Computed values

CdCl6I2Pb3 (C2/m, #12) | r²SCAN+rVV10 | band centre from the valence band top (filled shells, I 5p) -1.24 eV | electrons per atom (filled shells, Cl 3p) 5.5 | band centre from the valence band top (filled shells, Cl 3p) -2.30 eV
As2Ni4Zr (P42/mnm, #136), double counting: fixed, bands: r2scan, kelvin: 600 | r²SCAN+DMFT at 600 K with a fixed double counting, paramagnetic | paramagnet's gap by DMFT 0.0 eV | mass enhancement by DMFT 1.35 | electronic heat capacity coefficient γ by DMFT, per formula unit 20.3 mJ/(mol K²) | paramagnet's largest lasting local moment along one axis by DMFT 0.09 μB | largest instantaneous local moment along one axis by DMFT 0.97 μB
Hg6Mg2Sr (Immm, #71) | DFT (r2SCAN) | density 9.916 g/cm³ | mean distance to the nearest neighbour 2.928 Å | lattice constant a 3.873 Å | lattice constant b 8.317 Å | lattice constant c 13.93 Å | mean distance from the Hg site to its first shell of neighbours 3.023 Å
ordered Na0.5Li1.5Ge (Pnma, #62) | DFT (r2SCAN) | mean Bader basin volume (Na) 10.4 Å³ | mean Bader basin volume (Li) 3.9 Å³ | mean Bader basin volume (Ge) 43.3 Å³